formula, space group, functional, result
LuZnGaO4, P2_1/c, HSE06, unit cell volume 335.2 Å³; number of formula units Z 4; volume per atom 11.97 Å³
NdRe4Si2, Pnnm, r2SCAN, volume of the conventional unit cell 469.3 Å³; number of atoms in the cell 28; volume per atom 16.76 Å³
Heusler Ru2MnGa, -, vdW-DF-cx, unit cell volume 208.2 Å³; number of atoms in the cell 16
La2Pd2S5, P4_2/m, r2SCAN+rVV10, volume of the conventional unit cell (18 atoms) 398.2 Å³; volume per atom 22.12 Å³
Ba2RuH6, Fm-3m, r2SCAN, cell volume (Z = 4) 518.0 Å³; volume per atom 14.39 Å³
Na3La2YGe3, Amm2, r2SCAN, unit-cell volume (Z = 2) 461.2 Å³
ErCoZn, Imma, PBEsol, unit-cell volume 188.7 Å³; number of formula units Z 4
Rb4SnP2, R-3m, r2SCAN-L, "unit cell volume (hexagonal axes, 21 atoms) 858.0 Å³; volume per atom 40.86 Å³"
ZnMn2SiS5, P21/c, r2SCAN+rVV10, volume of the conventional unit cell 696.2 Å³; number of atoms in the cell 36
MoRe3, I4/mmm, PBEsol, cell volume (8 atoms) 118.5 Å³
SnSi6C, P3m1, HSE06, cell volume V (Z = 1) 152.6 Å³
α-BiB3O6, C2, PBEsol, unit-cell volume (20 atoms) 231.8 Å³; volume per atom 11.59 Å³
Cs2PdNiH6, P-3m1, PET-OMat-S (machine-learned potential), conventional cell volume (10 atoms) 172.2 Å³
SnZrSSe3, P3m1, BEEF-vdW, unit cell volume (Z = 1) 166.5 Å³
CuAu-type NbIr, -, SCAN, unit cell volume 30.97 Å³; number of formula units Z 1
potassium bismuth disulfide (KBiS2), P-3m1, BEEF-vdW, unit cell volume (Z = 1) 114.7 Å³
InZn3GaSe6, R3m, BEEF-vdW, "volume of the conventional unit cell (hexagonal axes, Z = 3) 841.5 Å³"
RbAgTe, P-6m2, r2SCAN, volume of the conventional unit cell (Z = 1) 104.4 Å³; volume per atom 34.81 Å³
Pb15ZnTe16, Im-3m, HSEsol, unit cell volume 2095 Å³; number of formula units Z 2
BaCaNb2B8, Immm, HSE06, unit-cell volume 267.5 Å³; number of formula units Z 2
Ni8CoGe7Te8O48, P312, r2SCAN+U, unit cell volume 759.6 Å³; number of formula units Z 1
Na2Pb2Se3, C2/c, r2SCAN+rVV10, conventional cell volume (28 atoms) 831.9 Å³
Sr2HgIn3, Cm, r2SCAN, cell volume V 351.1 Å³; number of formula units Z 2
PaCu4Al2, I4/mmm, r2SCAN, unit cell volume 206.1 Å³; number of formula units Z 2